Computed values

r2SCAN gives Y6Ge3Se2S (C2/m) a lowest zone-centre optic mode frequency (negative when imaginary) of 105.3 1/cm.
r2SCAN+U gives Fe1 O6 Si2 Zn1 (#15) an electron effective mass mn* (density of states) of 0.47 mₑ, an effective density of states for electrons at T = 300 K of 8e+18 cm^-3, a separation between the lowest conduction band and the next one of the same spin of 0.83 eV, a m*_DOS,h of 17 mₑ, a VB effective density of states at 300 K of 1.7e+21 cm^-3 and a valence-band separation Ev1 − Ev2 within the VBM spin channel of 0.00 eV.
PET-OMat-S (machine-learned potential) predicts that Pt2Mo-type MoNi2 has a Hill shear modulus of 99.13 GPa, a Hill Young's modulus EH of 258.7 GPa, a ν_VRH of 0.305, a vL (polycrystal) of 6.057 km s⁻¹, a speed of sound (shear waves, polycrystal) of 3.209 km s⁻¹ and a Debye temperature (elastic) of 463.0 K.
r2SCAN gives Ag2 In3 Mg4 (#2) a density of states at the Fermi energy of 0.34 per eV per atom.
r2SCAN predicts that B2 Ru1 Ti2 (#127) has a bulk modulus B0 of 253 GPa.
r2SCAN+rVV10 gives Cd2 Cs2 Mg1 Se4 (#12) a convex hull distance ΔE_hull of 47 meV/atom, a cohesive energy of 3.04 eV/atom and a density of 5.08 g/cm³.
DD-RSH-CAM predicts that a missing O atom in B1 O12 S3 Y1 (#15) (8f site, fractional coordinates 0.15, 0.15, 0.32) has a (2+/0) CTL above the VBM of 3.66 eV and a (2+/0) CTL below the CBM of 6.94 eV.
r2SCAN gives S4 Si1 Sr2 (#62) an electron effective mass mn* (density of states) of 1.6 mₑ, an effective density of states for electrons at T = 300 K of 5.2e+19 cm^-3, an energy separation to the next conduction band of 0.00 eV, an effective mass (holes) of 1.3 mₑ, a m*_DOS,h of 2.4 mₑ and a VB effective density of states at 300 K of 9.6e+19 cm^-3.